KNaPbS2 (potassium sodium lead sulfide) (No. 12)
functional: r²SCAN+rVV10
computed lowest direct energy gap with spin–orbit effects: 1.91 eV

TlLuS2 (R-3m)
functional: DFT-r2SCAN
computed lowest direct energy gap with spin–orbit effects: 2.70 eV

Ca6 Cl1 I2 N3 (No. 164)
functional: DFT-r2SCAN
computed lowest direct energy gap with spin–orbit effects: 2.78 eV

HfS2 (hafnium sulfide) (No. 194)
functional: r²SCAN+rVV10
computed lowest direct energy gap with spin–orbit effects: 2.00 eV